DFT results

r²SCAN+rVV10 gives monoclinic SrIrH$_{7}$ (P2$_{1}$/m) a volume of the conventional unit cell (Z = 2) of 171.5 Å³ and a volume per atom of 9.530 Å³.

BEEF-vdW predicts that monoclinic Ti$_{2}$WAl$_{2}$ (C2/m) has a cell volume (Z = 2) of 161.0 Å³.

r²SCAN+D3(BJ) gives monoclinic ordered Hf$_{0.5}$Zr$_{1.5}$SnS$_{2}$Se$_{4}$ (Cm) a volume of the unit cell (36 atoms) of 886.8 Å³.

r²SCAN gives tetragonal TiCo$_{3}$Zn$_{2}$ (P4/mmm) a unit cell volume (Z = 1) of 70.81 Å³.